Computed values

Formula, Space group, Functional, Result, expt.
ordered In1.75Ga0.25Sn, C2/m, DFT (r2SCAN), E above hull 108 meV/atom; cohesion energy 2.61 eV per atom; DOS(EF) 0.48 per eV per atom; bare Sommerfeld coefficient 3.39 mJ/(mol K²); crystallographic density Dx 6.76 g/cm^3; DFT+SOC formation energy 0.107 eV per atom, -
rhodium monoarsenide (RhAs), P4/nmm, DFT (r2SCAN), E above hull 137 meV/atom; cohesion energy 4.57 eV per atom; DOS(EF) 0.25 per eV per atom; bare Sommerfeld coefficient 1.18 mJ/(mol K²); crystallographic density Dx 9.65 g/cm^3, "RhAs (cherepanovite, Pnma): density = 9.72 g/cm³"
Lu2EuSe3, P-3m1, DFT (r2SCAN), E above hull 18 meV/atom; cohesion energy 5.04 eV per atom; DOS(EF) 0.36 per eV per atom; bare Sommerfeld coefficient 5.04 mJ/(mol K²); crystallographic density Dx 8.56 g/cm^3, -
La4Co2Rh, I-42d, DFT (r2SCAN), E above hull 166 meV/atom; cohesion energy 4.51 eV per atom; DOS(EF) 0.82 per eV per atom; bare Sommerfeld coefficient 13.51 mJ/(mol K²); crystallographic density Dx 7.52 g/cm^3, -